tetragonal Ac₂PuN₄ (I4/mmm); r²SCAN; mean atomic volume 17.2 Å3/atom
tetragonal SrCu₂O₄ (I4₁/a); r²SCANh; enthalpy of formation -1.42 eV/atom
monoclinic Co₂Pd₂Ni₃ (Cm), [010], [100] shear strain component = +3%; PBEsol+DMFT (remark: doubtful: differences from other cells or methods may come from unequal k-meshes, smearings or other settings); quasiparticle mass enhancement 1/Z 4.246
monoclinic Tl₂Zn₃RhF₁₂ (C2/m); HSE; max abs(m) in Rh atomic spheres 0.62 μ_B